Simulation summary

formula  symmetry  method  CIELAB lightness L*  color coordinate a*  b* coordinate in CIELAB colour space  chroma C*
In2AuCuSe4  No. 121  r²SCAN+rVV10  58  2  -3  4
AlNi9Mn2  No. 123  r2SCAN  83  -1  2  3
Ni2La2I  No. 187  r²SCAN+rVV10  71  1  -1  2
Ni4RhGa5  P4/mmm  r2SCAN  72  0.00  0.00  0.00